DFT results

With r²SCAN, we obtain for Ru2O5 (space group #12) a rms displacement along one axis at 298 K (Ru) of 0.063 Å and a rms displacement along one axis at 298 K (O) of 0.084 Å. With r²SCAN+rVV10, we obtain for LaBiSe3 (space group #11) a rms displacement along one axis at 298 K (La) of 0.100 Å, a rms displacement along one axis at 298 K (Bi) of 0.111 Å and a rms displacement along one axis at 298 K (Se) of 0.105 Å. Calculations on LaNi2Al5 (space group #71) with r²SCAN yield a rms displacement along one axis at 298 K (La) of 0.081 Å, a rms displacement along one axis at 298 K (Ni) of 0.072 Å and a rms displacement along one axis at 298 K (Al) of 0.081 Å. Calculations on CoTeO4 (space group #14) with r²SCAN+U yield a rms displacement along one axis at 298 K (Co) of 0.069 Å, a rms displacement along one axis at 298 K (Te) of 0.051 Å and a rms displacement along one axis at 298 K (O) of 0.076 Å. With r²SCAN+rVV10, we obtain for SrBi2Se4 (space group #166) a rms displacement along one axis at 298 K (Sr) of 0.101 Å, a rms displacement along one axis at 298 K (Bi) of 0.114 Å and a rms displacement along one axis at 298 K (Se) of 0.105 Å. Calculations on ordered Ba0.2Sr0.8Te (space group #139) with r²SCAN+rVV10 yield a rms displacement along one axis at 298 K (Ba) of 0.107 Å, a rms displacement along one axis at 298 K (Sr) of 0.114 Å and a rms displacement along one axis at 298 K (Te) of 0.109 Å. With r²SCAN, we obtain for Na2Ho2B2TeO10 (space group #14) a rms displacement along one axis at 298 K (Na) of 0.128 Å, a rms displacement along one axis at 298 K (Ho) of 0.065 Å, a rms displacement along one axis at 298 K (B) of 0.076 Å, a rms displacement along one axis at 298 K (Te) of 0.060 Å and a rms displacement along one axis at 298 K (O) of 0.087 Å. Calculations on Rb2PbTh2Te6 (space group #12) with r²SCAN+rVV10 yield a rms displacement along one axis at 298 K (Rb) of 0.162 Å, a rms displacement along one axis at 298 K (Pb) of 0.146 Å, a rms displacement along one axis at 298 K (Th) of 0.117 Å and a rms displacement along one axis at 298 K (Te) of 0.129 Å. With r²SCAN, we obtain for Ba6Ga5O (space group #167) a rms displacement along one axis at 298 K (Ba) of 0.122 Å, a rms displacement along one axis at 298 K (Ga) of 0.121 Å and a rms displacement along one axis at 298 K (O) of 0.126 Å. With r²SCAN, we obtain for SrSc2Si3O10 (space group #11) a rms displacement along one axis at 298 K (Sr) of 0.085 Å, a rms displacement along one axis at 298 K (Sc) of 0.067 Å, a rms displacement along one axis at 298 K (Si) of 0.064 Å and a rms displacement along one axis at 298 K (O) of 0.085 Å. Calculations on vacancy-ordered double perovskite Rb2TiBr6 with r²SCAN+rVV10 yield a rms displacement along one axis at 298 K (Rb) of 0.186 Å, a rms displacement along one axis at 298 K (Ti) of 0.142 Å and a rms displacement along one axis at 298 K (Br) of 0.170 Å. With r²SCAN, we obtain for LuY15O24 (space group #5) a rms displacement along one axis at 298 K (Lu) of 0.061 Å, a rms displacement along one axis at 298 K (Y) of 0.063 Å and a rms displacement along one axis at 298 K (O) of 0.075 Å. With r²SCAN, we obtain for cubic HgF2 a rms displacement along one axis at 298 K (Hg) of 0.099 Å and a rms displacement along one axis at 298 K (F) of 0.137 Å. With r²SCAN, we obtain for BC8 Si a rms displacement along one axis at 298 K (Si) of 0.081 Å. Calculations on ThCr2Si2-type BaRh2As2 (space group #139) with r²SCAN yield a rms displacement along one axis at 298 K (Ba) of 0.106 Å, a rms displacement along one axis at 298 K (Rh) of 0.082 Å and a rms displacement along one axis at 298 K (As) of 0.086 Å. Calculations on Ca2MnTiO6 (space group #14) with r²SCAN+U yield a rms displacement along one axis at 298 K (Ca) of 0.079 Å, a rms displacement along one axis at 298 K (Mn) of 0.051 Å, a rms displacement along one axis at 298 K (Ti) of 0.059 Å and a rms displacement along one axis at 298 K (O) of 0.075 Å.